Task: estimate the r²SCAN result for an Ag dopant on a Pd site (Ag_Pd) (site 4 of 4) in BiPd₉Fe₂ (space group P4/mmm) (1/18 substitution).
Answer: substitution energy 0.4 eV

Task: estimate the rMS-RPBEl result for a Cl dopant on an O site (Cl_O) in IrCs₃O₄ (space group I4/mmm) (1/16 substitution) (remark: doubtful: it includes the strain energy of another functional's geometry).
Answer: substitution energy -0.3 eV

Task: estimate the r²SCAN result for a Sn dopant on a Ga site (Sn_Ga) (next to 8 Ga and 4 La) in Ga₆ScLa (space group P4/mmm) (1/24 substitution).
Answer: substitution energy 0.1 eV

Task: estimate the MACE-MPA-0 (machine-learned potential) result for Li substituting for Ag (site 3 of 4) in Pt3Ag2 (space group P1) (1 in 12).
Answer: substitution energy -1.3 eV

Task: estimate the r²SCAN result for a Co dopant on a Pd site (Co_Pd) in Al₂Pd (space group Fm3̄m) (1/8 substitution) (remark: doubtful).
Answer: substitution energy 1.2 eV

Q: What does MS-PBEl give for a C dopant on a Se site (C_Se) (site 2 of 2) in 4Hb-tantalum diselenide (1/24 substitution) (remark: doubtful: it includes the strain energy of another functional's geometry)?
A: The substitution energy is 2.5 eV.

Task: estimate the r²SCAN result for Br substituting for N (site 1 of 2) in Ta2N (space group P-31m) (1 in 9).
Answer: substitution energy 9.3 eV

Q: What does SCAN+rVV10 give for a Ta dopant on a W site (Ta_W) (site 1 of 2) in tricalcium tungstate (space group R3̄) (1/4 substitution) (remark: doubtful: it includes the strain energy of another functional's geometry)?
A: The substitution energy is 0.0 eV.

Task: estimate the LDA result for a Ga dopant on a Zn site (Ga_Zn) (site 1 of 2) in Zn₂CdSe₃ (space group P3m1) (1/8 substitution) (remark: doubtful: it includes the strain energy of another functional's geometry).
Answer: substitution energy 1.1 eV

Task: estimate the PBEsol result for a Fe dopant on a Co site (Fe_Co) in CoMn₂Cr (space group Fm3̄m) (1/8 substitution) (remark: doubtful).
Answer: substitution energy 0.3 eV

Q: What does PET-OMat-S (machine-learned potential) give for V substituting for Mo in gamma-MoC (space group P-6m2) (1 in 18)?
A: The substitution energy is -0.1 eV.

Q: What does MS0 give for a S dopant on an O site (S_O) (site 1 of 2) in NbScMg₂O₆ (space group R3) (1/24 substitution) (remark: doubtful: it includes the strain energy of another functional's geometry)?
A: The substitution energy is 4.6 eV.

Task: estimate the PBEsol result for a Na dopant on a Mg site (Na_Mg) in geikielite (magnesium titanate) (1/8 substitution).
Answer: substitution energy 4.4 eV

Q: What does MS-PBEl give for C substituting for Ge in GeSi7 (space group P2/c) (1 in 4) (remark: doubtful: it includes the strain energy of another functional's geometry)?
A: The substitution energy is 1.2 eV.

Task: estimate the LDA result for a Sn dopant on a P site (Sn_P) in Ag₅PO₄Se (space group P4/nmm) (1/4 substitution) (remark: doubtful: it includes the strain energy of another functional's geometry).
Answer: substitution energy 5.1 eV

Task: estimate the rVV10 result for Br substituting for Te in 1T-HfTe2 (space group P-3m1) (1 in 18).
Answer: substitution energy -0.9 eV